DFT results

La2Zr2O7 (Cmc21) / r²SCAN / highest polar longitudinal frequency 771 cm-1
LaTa7O19 (P-6c2) / r²SCAN / highest polar longitudinal frequency 991 cm-1
eveite (Mn2(AsO4)(OH)) / r2SCAN+U and HSE06 / highest polar longitudinal frequency 3752 cm-1
Hf2ZrNi4Sb4 (I-42m) / r²SCAN / highest polar longitudinal frequency 258 cm-1
Lu2Mo4O15 (P21/c) / r²SCAN / highest polar longitudinal frequency 1000 cm-1
SrGaO(BO3) (Pccn) / r²SCAN / highest polar longitudinal frequency 1372 cm-1
ordered Hg0.5Zn0.5Se (Pmn21) / r2SCAN and r2SCAN+rVV10 / highest polar longitudinal frequency 229 cm-1
langasite-type Ba3Ga2Ge4O14 / r²SCAN / highest polar longitudinal frequency 830 cm-1
Cu2NiF9 (C2) / r2SCAN+U and PBEsol+U / highest polar longitudinal frequency 646 cm-1
BaSc2S4 (Pnma) / r²SCAN / highest polar longitudinal frequency 379 cm-1
CaMg14CrO16 (Pmmm) / r2SCAN+U and HSE06 / highest polar longitudinal frequency 730 cm-1
SrGe4O9 (P321) / r²SCAN / highest polar longitudinal frequency 920 cm-1
CoAl4B2O10 (P21/c) / r2SCAN+U and PBEsol+U / highest polar longitudinal frequency 1174 cm-1
CoAl3O6 (R3) / r2SCAN+U / highest polar longitudinal frequency 844 cm-1
cotunnite-type ThS2 / r²SCAN / highest polar longitudinal frequency 343 cm-1
ordered InTe0.5S2.5 (P1) / r2SCAN and r2SCAN+rVV10 / highest polar longitudinal frequency 380 cm-1
CrCl2 (Pnnm) / r2SCAN+U and HSE06 / highest polar longitudinal frequency 367 cm-1
TlC6OF5 (P-1) / r2SCAN and r2SCAN+rVV10 / highest polar longitudinal frequency 1665 cm-1
Cu2NiF6 (C2/m) / r2SCAN+U and HSE06 / highest polar longitudinal frequency 591 cm-1
LiDyO2 (Pnma) / r²SCAN / highest polar longitudinal frequency 708 cm-1
LiPdAlF6 (P-31c) / r2SCAN and HSE06 / highest polar longitudinal frequency 712 cm-1
CsPd2F5 (Imma) / r2SCAN and HSE06 / highest polar longitudinal frequency 570 cm-1
BaAl2Te4 (P4/nbm) / r2SCAN and r2SCAN+rVV10 / highest polar longitudinal frequency 367 cm-1
Li5NCl2 (R-3m) / r²SCAN / highest polar longitudinal frequency 712 cm-1